DFT results

RuSi (P4/nmm, tetragonal) by TM => volume of the unit cell 52.12 Å³, number of atoms in the cell 4, volume per atom 13.03 Å³
Sc₂PdAg (P4/mmm, tetragonal) by BEEF-vdW => volume of the unit cell (4 atoms) 78.26 Å³
WO3 (Im-3) by HISS (remark: doubtful) => volume of the unit cell (Z = 8) 426.9 Å³, volume per atom 13.34 Å³
CsOs2O6 (Fd-3m) by r²SCAN => volume of the unit cell (Z = 8) 1046 Å³
Ba₂AsI (R3m, rhombohedral) by PBEsol => volume of the unit cell (hexagonal axes, Z = 3) 482.3 Å³
Sr2CaPd4In3 (P-4m2) by r²SCAN => volume of the unit cell (10 atoms) 244.7 Å³
Li₄Cu₂Se₃ (C2/m, monoclinic) by r2SCANh => volume of the unit cell 305.1 Å³, number of atoms in the cell 18
Mn2PtNi9 (Cmmm) by PBEsol => volume of the unit cell (24 atoms) 266.6 Å³, volume per atom 11.11 Å³
Ba₅Mg₆ (P6̄m2, hexagonal) by PET-OMat-S (machine-learned potential) => volume of the unit cell 442.6 Å³, number of atoms in the cell 11
MgSnTe₂ (R3̄m, rhombohedral) by HSE12s => volume of the unit cell (hexagonal axes, Z = 6) 701.0 Å³
ThS₂ (Fm3̄m, cubic) by r²SCAN => volume of the unit cell (12 atoms) 298.1 Å³
Y₃Rh₉GeB₂ (P3̄m1, trigonal) by r²SCAN => volume of the unit cell 236.8 Å³, number of formula units Z 1
Mg₂ZnCu₃ (R3̄m, rhombohedral) by PBE => volume of the unit cell (hexagonal axes) 272.9 Å³, number of atoms in the cell 18, volume per atom 15.16 Å³
SrZn2GaSn (Imm2) by r²SCAN => volume of the unit cell 219.8 Å³, number of atoms in the cell 10
TiSnF8 (Cmmm) by LDA => volume of the unit cell (Z = 2) 232.3 Å³
CaGa (Cmcm) by r²SCAN => volume of the unit cell (8 atoms) 205.8 Å³, volume per atom 25.73 Å³
C54 TiSi₂ by PET-OMAD-S (machine-learned potential) => volume of the unit cell 330.9 Å³, number of atoms in the cell 24
Y₅BiSe₅ (C2/m, monoclinic) by r2SCAN+rVV10 => volume of the unit cell (Z = 2) 596.0 Å³
Ag₂HgGeS₂Te₂ (Fmm2, orthorhombic) by PET-OMat-S (machine-learned potential) => volume of the unit cell 912.2 Å³, number of formula units Z 4
Ac2ZnHg (Fm-3m) by LDA => volume of the unit cell 463.1 Å³, number of atoms in the cell 16
Pb₃Sn (P4̄m2, tetragonal) by r2SCAN+rVV10 => volume of the unit cell 158.0 Å³, number of atoms in the cell 4
Tb₄As₂Se₃ (Cm, monoclinic) by r2SCAN+rVV10 => volume of the unit cell 1456 Å³, number of formula units Z 6
TiWCo6 (P-6m2) by r²SCAN => volume of the unit cell 89.28 Å³, number of formula units Z 1
Pt₂Cu₇ (Immm, orthorhombic) by PBEsol => volume of the unit cell 221.3 Å³, number of formula units Z 2, volume per atom 12.29 Å³